{"formula": "VHfGe", "sg": "P4/nmm", "case": "(100) surface, VHfGe-terminated, with VHfGe beneath", "xc": "r2SCAN", "surface energy per unit area [J/m²]": 2.47}
{"formula": "Ni₃Gd", "sg": "R-3m", "xc": "r2SCAN", "bulk elastic modulus [GPa]": 139}
{"formula": "VNi₃(112) on top of HfS₂(0001)", "xc": "r2SCAN+rVV10", "remark": "this method failed a lab check: work of separation", "ideal work of separation (W_sep) [J/m²]": 1.31}
{"formula": "HgCu₂GeTe₂SSe", "sg": "Cm", "case": "under uniaxial strain of +2.4% in the [001] direction", "xc": "PET-MAD-S 1.6 (machine-learned potential)", "softest optical mode frequency at q = 0 (negative if unstable) [cm^-1]": 29.07}
{"formula": "tin difluoride", "sg": "P-3m1", "case": "119Sn Mössbauer effect", "xc": "r2SCAN+rVV10", "site-averaged isomer shift δIS (CaSnO₃ or SnO₂ reference) [mm/s]": 3.78}
{"formula": "InCoY", "sg": "C2/m", "xc": "r2SCAN", "V/N [A^3/atom]": 21.2}
{"formula": "PtSnZrS₆", "sg": "P3m1", "case": "In incorporated on the Zr sublattice, 1/4 substitution", "xc": "r2SCAN+D3(BJ)-ATM", "substitutional energy [eV]": 4.76}
{"formula": "Rh₆MgSb₄", "sg": "P-6m2", "xc": "r2SCAN", "L* (CIELAB colour)": 75, "a* value": -2, "yellowness (b*)": 0.00, "chroma (C*ab)": 2}
{"formula": "Ni₂SbO₃", "sg": "P-1", "xc": "r2SCAN+U shifted to the HSE06 gap", "theoretical offset of the absorption onset above the band gap [eV]": 0.02, "optical absorption edge at 10 μm⁻¹ (direct transitions only) [eV]": 2.33, "direct optical absorption coefficient α at λ = 589 nm [per μm]": 5.8, "ideal PCE at 0.5 μm absorber thickness (direct transitions only) [%]": 29.0}
{"formula": "praseodymium oxyselenide", "sg": "P-3m1", "case": "n-type conduction", "xc": "HSE06", "Seebeck coefficient S at room temperature and doping concentration 1e+18 cm⁻³ [μV/K]": -488, "Seebeck coefficient S at room temperature and doping concentration 1e+19 cm⁻³ [μV/K]": -293, "Seebeck coefficient S at room temperature and doping concentration 1e+20 cm⁻³ [μV/K]": -120, "Seebeck coefficient S at room temperature and doping concentration 1e+21 cm⁻³ [μV/K]": -30}
{"formula": "PrC3O6H3", "sg": "R3m", "xc": "HSE06", "remark": "doubtful", "theoretical width of the largest electronic gap close to EF [eV]": 5.099}
{"formula": "SnCa₂SrSe₄", "sg": "P2/m", "xc": "r2SCAN+rVV10", "mean on-site interatomic force constant (IFC) for Sr [N/m]": 86, "mean on-site interatomic force constant (IFC) for Ca [N/m]": 73, "mean on-site interatomic force constant (IFC) for Sn [N/m]": 47, "mean on-site interatomic force constant (IFC) for Se [N/m]": 73}
{"formula": "Al2GeS", "sg": "I-42d", "xc": "SevenNet-l3i5 (machine-learned potential)", "enthalpy of formation [eV per atom]": -0.37}
{"formula": "Sr₀.₅Ca₀.₅V₄O₉", "sg": "P4/n", "case": "random mixed crystal", "xc": "r2SCAN+U", "ΔH_mix [meV atom⁻¹]": 1.4, "regular solution parameter Ω [eV per shared site]": 0.080, "net spin magnetic moment per atom [μB per atom]": 0.00, "ρ_calc [g/cm3]": 3.83, "excess volume relative to Vegard's law [%]": -0.5}
{"formula": "Mg₂BaF₆", "sg": "Pnma", "xc": "r2SCAN", "net magnetic moment μ [μB per atom]": 0.00}
{"formula": "LaAcRb₂Se₄", "sg": "P2/m", "xc": "HSE06", "softest optical mode frequency at q = 0 (negative if unstable) [cm^-1]": 50.71}